Computed values

Q: What does r²SCAN give for Ni$_3$AlO$_6$ [No. 146]?
A: The volume of the unit cell (hexagonal axes, Z = 3) is 265.8 Å³.

Task: estimate the GGA-PBEsol result for Zn$_4$ZrP$_2$As$_2$ [No. 123].
Answer: volume of the conventional unit cell (9 atoms) 172.8 Å³

Task: estimate the r²SCAN+SOC result for InAlB$_2$Sb$_4$ [No. 25].
Answer: cell volume (8 atoms) 197.6 Å³

Task: estimate the r²SCAN+rVV10 result for AlBr$_3$ [No. 14].
Answer: volume of the conventional unit cell 514.1 Å³ and number of formula units Z 4

Task: estimate the r²SCAN result for Hf$_2$FePtSb$_2$ [No. 122].
Answer: unit cell volume (Z = 4) 476.6 Å³

Q: What does PET-MAD-S 1.6 (machine-learned potential) give for YScAlN$_3$ [No. 156]?
A: The volume of the conventional unit cell is 68.18 Å³, the number of atoms in the cell is 6 and the volume per atom is 11.36 Å³.

Task: estimate the MACE-MPA-0 (machine-learned potential) result for Pb$_4$N$_2$BrI [No. 166].
Answer: volume of the unit cell (hexagonal axes) 623.1 Å³ and number of formula units Z 3

Q: What does r²SCAN give for Y$_6$Cu$_2$Ag [No. 71]?
A: The unit cell volume (36 atoms) is 930.6 Å³.

Task: estimate the LDA result for CdHgSe$_2$ [No. 160].
Answer: unit cell volume (hexagonal axes) 329.8 Å³, number of atoms in the cell 12 and volume per atom 27.48 Å³

Task: estimate the HSE result for Mg$_5$Zn [No. 38].
Answer: conventional cell volume (12 atoms) 255.1 Å³

Task: estimate the r²SCAN result for CaAu$_5$Ge$_2$ [No. 71].
Answer: cell volume 319.7 Å³, number of atoms in the cell 16 and volume per atom 19.98 Å³

Q: What does HSEsol give for LiCuO$_2$ [No. 14]?
A: The cell volume (Z = 4) is 140.3 Å³ and the volume per atom is 8.770 Å³.